Simulation summary

Within r²SCAN+D3(BJ), rocksalt SrSe (-3.6% biaxial strain in the (001) plane, other dimensions held) is found to have an elastic strain energy of 38.50 meV per atom and a direction-averaged in-plane stress σip (positive for tension) of -5.845 GPa. Mn₂Ir₅Rh₅ (space group Pmmm) (+1.5% shear strain between [010] and [100]) was studied in MACE-MPA-0 (machine-learned potential), where its elastic strain energy equals 1.885 meV per atom and its shearing stress (τ) equals 2.857 GPa. Within DFT (LDA), AlBN2 (space group Pm) (+1.5% biaxial strain in the (100) plane) is found to have an elastic strain energy of 3.695 meV per atom and a direction-averaged in-plane stress σip (positive for tension) of 4.374 GPa. phi-AgIn₂ (space group I4/mcm) (-3% biaxial strain in the (001) plane) was studied in DFT-HSE06 (remark: doubtful: the k-mesh, or the interpolation on it, may be too coarse), where its elastic strain energy equals 8.326 meV per atom. rocksalt InTe (-1% uniaxial strain along [111]) was studied in CHGNet 0.3.0 (machine-learned potential), where its elastic strain energy equals 0.002 meV per atom and its longitudinal stress in uniaxial tension (+) or compression (−) equals -0.002 GPa. Within DFT-r2SCAN, Al₃NAs₂ (space group I-4m2) (+0.75% uniaxial strain along [110]) is found to have an elastic strain energy of 0.396 meV per atom and a longitudinal stress in uniaxial tension (+) or compression (−) of 0.970 GPa. Within r²SCAN+D3(BJ)-ATM, LiAlI₄ (space group I-4) (-1% biaxial strain in the (100) plane) is found to have an elastic strain energy of 0.437 meV per atom and a direction-averaged in-plane stress σip (positive for tension) of -0.183 GPa. Within MACE-MPA-0 (machine-learned potential), WCo₅ (space group Cmmm) (-1.2% biaxial strain in the (001) plane) is found to have an elastic strain energy of 3.869 meV per atom and a direction-averaged in-plane stress σip (positive for tension) of -4.709 GPa. Al3P2As (space group Imm2) (-1.6% biaxial strain in the (001) plane) was studied in DFT-PBEsol, where its elastic strain energy equals 4.260 meV per atom and its direction-averaged in-plane stress σip (positive for tension) equals -2.010 GPa. Within PET-MAD-S 1.6+D3(BJ) (machine-learned potential), C₁₄H₄S₁₂ (space group P2₁) (-2.4% uniaxial strain along [100], other dimensions held) is found to have an elastic strain energy of 0.751 meV per atom and a longitudinal stress in uniaxial tension (+) or compression (−) of -0.704 GPa. chalcopyrite ZnSnAs₂ (+1.5% biaxial strain in the (001) plane, other dimensions held) was studied in DFT-PBEsol, where its elastic strain energy equals 4.294 meV per atom and its direction-averaged in-plane stress σip (positive for tension) equals 1.907 GPa. Within DFT-r2SCAN, Ca8Co (space group Fm-3m) (-0.75% uniaxial strain along [110]) is found to have an elastic strain energy of 0.199 meV per atom and a longitudinal stress in uniaxial tension (+) or compression (−) of -0.234 GPa. InGaP₂ (space group P3m1) (-0.75% biaxial strain in the (0001) plane) was studied in GFN1-xTB (tight binding), where its elastic strain energy equals 1.224 meV per atom and its direction-averaged in-plane stress σip (positive for tension) equals -1.091 GPa. Within SevenNet-l3i5 (machine-learned potential), Ba₂Sn₃O₈ (space group C2/m) (+1.5% biaxial strain in the (001) plane) is found to have an elastic strain energy of 2.651 meV per atom and a direction-averaged in-plane stress σip (positive for tension) of 1.651 GPa. Al₇Sb₅As₂ (space group R3m) (+2% biaxial strain in the (0001) plane) was studied in PET-OMAD-S (machine-learned potential), where its elastic strain energy equals 7.648 meV per atom and its direction-averaged in-plane stress σip (positive for tension) equals 2.187 GPa. Within PET-OMAD-S (machine-learned potential), ScBi₂SbS₆ (space group P1) (-2.4% uniaxial strain along [001]) is found to have an elastic strain energy of 2.016 meV per atom and a longitudinal stress in uniaxial tension (+) or compression (−) of -1.003 GPa. Within MACE-MPA-0 (machine-learned potential), Nb₂O₅ (space group Pmma) (-1% biaxial strain in the (001) plane) is found to have an elastic strain energy of 3.177 meV per atom and a direction-averaged in-plane stress σip (positive for tension) of -3.922 GPa. Within DFT-PBEsol, Mn₃CoNi₄ (space group P4/mmm) (-1.5% biaxial strain in the (001) plane) (remark: doubtful) is found to have an elastic strain energy of 4.446 meV per atom. Within DFT-PBEsol, rutile-type ZrO₂ (+3% biaxial strain in the (001) plane, other dimensions held) is found to have an elastic strain energy of 27.57 meV per atom and a direction-averaged in-plane stress σip (positive for tension) of 11.13 GPa. K2NiF4-type Ba₂SnO₄ (+1% uniaxial strain along [001], other dimensions held) was studied in DFT-PBEsol, where its elastic strain energy equals 0.903 meV per atom and its longitudinal stress in uniaxial tension (+) or compression (−) equals 1.927 GPa. Within DFT-PBEsol, In2Ga2As3Sb (space group P3m1) (-1.6% uniaxial strain along [1-100]) is found to have an elastic strain energy of 1.624 meV per atom and a longitudinal stress in uniaxial tension (+) or compression (−) of -1.189 GPa. VGe2 (space group P6222) (+2% biaxial strain in the (0001) plane) was studied in MS2, where its elastic strain energy equals 10.21 meV per atom and its direction-averaged in-plane stress σip (positive for tension) equals 5.703 GPa. Within DFT-PBEsol, rhombohedral KNbO₃ (space group R3m) (+1.6% biaxial strain in the (11-20) plane) is found to have an elastic strain energy of 4.521 meV per atom and a direction-averaged in-plane stress σip (positive for tension) of 3.687 GPa. Al₂PSb (space group P3m1) (+2% biaxial strain in the (0001) plane) was studied in DFT-PBEsol, where its elastic strain energy equals 8.392 meV per atom and its direction-averaged in-plane stress σip (positive for tension) equals 2.679 GPa.